Computed values

SevenNet-0 (machine-learned potential) run on Ag₂Pd (P3̄m1) finished: minimum optical phonon frequency ω_min at the Γ point (imaginary modes negative) = 53.15 cm^-1
DFT (PBEsol) run on Cd₄Hg₂SSe₅ (P3m1) finished: minimum optical phonon frequency ω_min at the Γ point (imaginary modes negative) = 18.56 cm^-1
r2SCAN meta-GGA run on Co₂MgSi₂Sr (P3̄m1) finished: minimum optical phonon frequency ω_min at the Γ point (imaginary modes negative) = 105.7 cm^-1
DFT (PBEsol) run on CaPbTe₂ (P4/mmm) finished: minimum optical phonon frequency ω_min at the Γ point (imaginary modes negative) = 33.16 cm^-1
MACE-MPA-0 (machine-learned potential) run on AuSiSr (P6₃/mmc) finished: minimum optical phonon frequency ω_min at the Γ point (imaginary modes negative) = 51.83 cm^-1
HSE06 hybrid DFT run on NSnZr₂ (R3̄m) finished: minimum optical phonon frequency ω_min at the Γ point (imaginary modes negative) = 88.07 cm^-1
rVV10 run on PtSe₈SnZr₂ (P3m1), +2% equibiaxial strain in (0001) finished: minimum optical phonon frequency ω_min at the Γ point (imaginary modes negative) = 16.72 cm^-1
HSE06 hybrid DFT run on H₈PdPtSr₂ (C2/m) finished: minimum optical phonon frequency ω_min at the Γ point (imaginary modes negative) = 60.50 cm^-1
vdW-DF2 run on ClLi₂NaSe (I4mm) finished: minimum optical phonon frequency ω_min at the Γ point (imaginary modes negative) = 83.61 cm^-1
N12 run on PbSnSSe (R3m), at 2 GPa finished: minimum optical phonon frequency ω_min at the Γ point (imaginary modes negative) = 10.11 cm^-1
DFT (PBEsol) run on alpha-IrV (Cmmm), -1.2% [010] uniaxial strain finished: minimum optical phonon frequency ω_min at the Γ point (imaginary modes negative) = 122.9 cm^-1
r2SCAN meta-GGA run on SrPbHf2O6 (Imm2) finished: minimum optical phonon frequency ω_min at the Γ point (imaginary modes negative) = 34.95 cm^-1, relative permittivity ε_r (electronic contribution, averaged over directions) = 4.899, n_∞ (orientational average) = 2.213
DFT (PBEsol) run on AgAuCu₂ (P4/mmm) finished: minimum optical phonon frequency ω_min at the Γ point (imaginary modes negative) = 103.1 cm^-1
DFT (PBEsol) run on AsCs₃S₃ (R3m) finished: minimum optical phonon frequency ω_min at the Γ point (imaginary modes negative) = 41.32 cm^-1, relative permittivity ε_r (electronic contribution, averaged over directions) = 4.226, n_∞ (orientational average) = 2.056, linear birefringence (e-ray index minus o-ray index) = -0.115
DFT (PBEsol) run on Ni₂PtSc (P4/mmm), at 10 GPa finished: minimum optical phonon frequency ω_min at the Γ point (imaginary modes negative) = 173.1 cm^-1
DFT (PBEsol) run on AgLaSi (I4₁md) finished: minimum optical phonon frequency ω_min at the Γ point (imaginary modes negative) = 76.53 cm^-1
SevenNet-l3i5 (machine-learned potential) run on CTaV (R3m) finished: minimum optical phonon frequency ω_min at the Γ point (imaginary modes negative) = 180.8 cm^-1
DFT (PBEsol) run on Al₄AsN₂P (P3m1) finished: minimum optical phonon frequency ω_min at the Γ point (imaginary modes negative) = 57.92 cm^-1
EAM (force field) run on Mo₄TaTiW₂ (P4/mmm) finished: minimum optical phonon frequency ω_min at the Γ point (imaginary modes negative) = 114.6 cm^-1
r2SCAN meta-GGA run on ordered Cd₀.₆Hg₀.₄S₀.₂Se₀.₈ (R3m) finished: minimum optical phonon frequency ω_min at the Γ point (imaginary modes negative) = 17.80 cm^-1
DFT (PBEsol) run on NbNiTi (I4mm) finished: minimum optical phonon frequency ω_min at the Γ point (imaginary modes negative) = 148.2 cm^-1
r2SCAN meta-GGA run on Cs₂I₆W (Fm3̄m) finished: minimum optical phonon frequency ω_min at the Γ point (imaginary modes negative) = 26.95 cm^-1
DFT (PBEsol) run on Cu₄Sc₃Si₂ (P6̄2m) finished: minimum optical phonon frequency ω_min at the Γ point (imaginary modes negative) = 132.1 cm^-1, ρ_ab (phonon-limited, 300 K) = 27.59 μΩ·cm, c-axis resistivity due to electron-phonon scattering at 300 K = 15.18 μΩ·cm, electron-phonon coupling constant λ = 0.275, electron mean free path at 300 K = 6.766 nm
r2SCAN meta-GGA run on Sc3ZrCu2 (P4/mmm), +2.4% biaxial strain in the (001) plane finished: minimum optical phonon frequency ω_min at the Γ point (imaginary modes negative) = 91.94 cm^-1